Calculated properties

When ZnScMg2 (space group I4/mmm, No. 139) is calculated with DFT-PBEsol, the volume of the unit cell is 317.1 Å³ and the number of formula units Z is 4.
We ran r2SCANh on LTON (space group I2_12_12_1, No. 24) and found that its volume of the unit cell (Z = 4) is 244.0 Å³.
We ran DFT (r2SCAN) on MgCa7 (space group Fm-3m, No. 225) and found that its volume of the unit cell is 1288 Å³ and its number of atoms in the cell is 32.
When In9Zn2Ca3 (space group Immm, No. 71) is calculated with DFT (r2SCAN), the volume of the unit cell is 698.3 Å³, the number of formula units Z is 2 and the volume per atom is 24.94 Å³.
When GaCuNiRh (space group F-43m, No. 216) is calculated with vdW-DF3-opt2, the volume of the unit cell is 198.3 Å³ and the number of formula units Z is 4.
We ran DFT (r2SCAN) on Li3CuFe2O6 (space group C2/m) and found that its volume of the unit cell (24 atoms) is 213.4 Å³.
We ran DFT-PBE on Si3Ge (space group P-4m2) and found that its volume of the unit cell is 84.68 Å³ and its number of formula units Z is 1.
We ran r2SCAN+D3(BJ) on C11H13ClN2O (space group P-1) and found that its volume of the unit cell (Z = 2) is 526.4 Å³.
We ran HSE06+D3 on bismuth(III) chloride (space group R-3, No. 148) and found that its volume of the unit cell (hexagonal axes) is 727.0 Å³, its number of formula units Z is 6 and its volume per atom is 30.29 Å³.
We ran DFT-PBEsol on CuAgSr (space group I-4m2, No. 119) and found that its volume of the unit cell is 286.0 Å³, its number of atoms in the cell is 12 and its volume per atom is 23.83 Å³.
When AlZn3CsSe5 (space group P222_1, No. 17) is calculated with r2SCAN+rVV10, the volume of the unit cell is 503.6 Å³ and the number of formula units Z is 2.
When Ga4AlP5 (space group I-4m2) is calculated with GFN1-xTB (tight binding), the volume of the unit cell (20 atoms) is 445.5 Å³.